A substitutional Ge impurity at the Sn site in PtNi<sub>5</sub>Sn<sub>2</sub> (space group I4/mmm) (1 in 8) was studied in HSE06, where its N(E) within ~0.4 eV of E<sub>F</sub> equals 0.421 states/eV per atom. Within r2SCAN+rVV10, Fm-3m VH2(111) on P6/mmm HfB2(10-11) is found to have a work of separation (WoS) of 2.59 J/m^2, a shortest film–substrate distance of 1.43 angstrom and a Φ(VH<sub>2</sub>) − Φ(HfB<sub>2</sub>) of 0.158 eV. FeIr<sub>2</sub>Cu (space group R-3m) was studied in r2SCAN, where its modulus of elasticity in shear equals 116 GPa, its modulus of elasticity equals 302 GPa, its Poisson coefficient equals 0.30, its ρ equals 15.8 g/cm3, its inverse volume compressibility equals 249 GPa and its universal anisotropy equals 0.65. Within HSE06, (C<sub>10</sub>H<sub>6</sub>)(C<sub>8</sub>H<sub>4</sub>N<sub>2</sub>) (space group P-1) is found to have a computed bandgap of 3.43 eV.